First-principles data

| Formula | Space group | Method | Result |
|---|---|---|---|
| Pb5SnS6 | P2/m | DFT-r2SCAN | unit cell volume 315.8 Å³; number of formula units Z 1 |
| CSY2 | R-3m, #166 | DFT-HSE06 | unit cell volume (hexagonal axes, 12 atoms) 227.0 Å³ |